Calculated properties

When LiMgLa₂Co₂Si₄ in C222, No. 21 is calculated with DFT-r2SCAN, the unit cell volume (20 atoms) is 365.2 Å³ and the volume per atom is 18.26 Å³.
When ordered Cs₁.₅K₀.₅AgSb in Pm, No. 6 is calculated with DFT-PBEsol, the volume of the conventional unit cell (8 atoms) is 308.3 Å³ and the volume per atom is 38.53 Å³.
We ran DFT-r2SCAN on Ba₂Rh₅B₄ in C2/m, No. 12 and found that its unit-cell volume is 366.3 Å³ and its number of formula units Z is 2.
We ran DFT-r2SCAN on In₆AsP₂Sb₃ in C2/m, No. 12 and found that its volume of the conventional unit cell (24 atoms) is 594.1 Å³ and its volume per atom is 24.75 Å³.
We ran DFT-r2SCAN on Sc2WO6 in P321 and found that its cell volume V is 315.6 Å³ and its number of formula units Z is 3.
When Cd₄CuO₅ in I4/m, No. 87 is calculated with DFT-r2SCAN, the volume of the conventional unit cell is 249.6 Å³, the number of formula units Z is 2 and the volume per atom is 12.48 Å³.
When In₂GaSb₃ in P3m1, No. 156 is calculated with DFT (LDA), the conventional cell volume (Z = 2) is 381.0 Å³ and the volume per atom is 31.75 Å³.
We ran Stillinger-Weber (force field) on ZnTe in F-43m and found that its unit-cell volume is 227.1 Å³, its number of atoms in the cell is 8 and its volume per atom is 28.39 Å³.
We ran MACE-MPA-0 (machine-learned potential) on BaAu₂SnTe₂Se₂ in C2, No. 5 and found that its unit-cell volume (16 atoms) is 538.8 Å³.
When Ba₂ZrSnO₆ in Fm-3m, No. 225 is calculated with SevenNet-l3i5 (machine-learned potential), the cell volume (40 atoms) is 600.1 Å³.
When beta-strontium cyanamide is calculated with optB88-vdW, the unit cell volume (hexagonal axes) is 208.8 Å³, the number of atoms in the cell is 12 and the volume per atom is 17.40 Å³.
We ran r2SCAN+U on Mg₃MnO₄ in Pmmm, No. 47 and found that its conventional cell volume is 78.08 Å³, its number of atoms in the cell is 8 and its volume per atom is 9.760 Å³.
When Ba₂TaMoO₆ in P4/mmm, No. 123 is calculated with DFT-r2SCAN, the conventional cell volume (Z = 1) is 136.8 Å³ and the volume per atom is 13.68 Å³.
We ran PET-OMAD-S (machine-learned potential) on In₂GaNAs₂ in P3m1, No. 156 and found that its cell volume V (6 atoms) is 133.5 Å³.
When NdCuGa3 in I4mm is calculated with MACE-MPA-0 (machine-learned potential), the volume of the conventional unit cell is 188.6 Å³ and the number of atoms in the cell is 10.
When Li₂Y₃CuGe₃ in Amm2, No. 38 is calculated with DFT-PBEsol, the unit-cell volume is 344.2 Å³, the number of atoms in the cell is 18 and the volume per atom is 19.12 Å³.
When antiperovskite Sr₃SnO in Pm-3m, No. 221 is calculated with DFT-HSE06, the volume of the conventional unit cell is 136.3 Å³ and the number of atoms in the cell is 5.
When CSi3 in Pmn21 is calculated with SevenNet-0 (machine-learned potential) (remark: doubtful: it relaxed to a cell whose proportions differ from the given one's by over 8%), the cell volume V (8 atoms) is 115.6 Å³ and the volume per atom is 14.45 Å³.
When Ba₂Sr₂SnS₅ in Cm, No. 8 is calculated with PET-OMat-S (machine-learned potential), the conventional cell volume is 598.3 Å³, the number of atoms in the cell is 20 and the volume per atom is 29.91 Å³.
We ran DFT-PBEsol on MnIrCoAl in P4₂/mmc, No. 131 and found that its cell volume is 99.20 Å³ and its number of formula units Z is 2.
We ran DFT-HSE06 on InAlAsSb in P21/m and found that its volume of the conventional unit cell (8 atoms) is 192.8 Å³ and its volume per atom is 24.10 Å³.
We ran DFT-r2SCAN on alpha-cristobalite germanium dioxide and found that its cell volume V (Z = 4) is 176.5 Å³.
When SrZn₂WN₄ in I-42m, No. 121 is calculated with DFT-r2SCAN, the unit cell volume is 216.8 Å³ and the number of formula units Z is 2.
When Si3Se4 in C2/m is calculated with PET-OMAD-S (machine-learned potential), the volume of the unit cell (Z = 2) is 282.2 Å³ and the volume per atom is 20.16 Å³.
When kesterite CZTSe is calculated with PET-OMat-S (machine-learned potential), the volume of the unit cell is 382.1 Å³ and the number of formula units Z is 2.
We ran PET-OMat-S (machine-learned potential) on Ti2Fe4SnC in P4/mmm and found that its cell volume (8 atoms) is 95.12 Å³ and its volume per atom is 11.89 Å³.
We ran DFT-HSE06 on V₄NbC₄ in I4/m, No. 87 and found that its unit-cell volume is 182.0 Å³ and its number of atoms in the cell is 18.
When CsCl-type LuIr is calculated with DFT-r2SCAN, the cell volume V is 37.10 Å³ and the number of atoms in the cell is 2.
When Heusler Ni₂MnSn in Fm-3m, No. 225 is calculated with DFT-r2SCAN, the unit cell volume is 218.1 Å³ and the number of atoms in the cell is 16.
We ran PET-OMat-S (machine-learned potential) on Ag₂Cu₃PdSn₂ in Pm, No. 6 and found that its conventional cell volume is 132.2 Å³ and its number of formula units Z is 1.
We ran DFT-PBEsol on Pb2SnSe2Te in I4/mmm and found that its unit cell volume (12 atoms) is 351.1 Å³.
We ran r2SCANh on PbCu16Si7Se16S8 in Pm and found that its cell volume (48 atoms) is 957.1 Å³.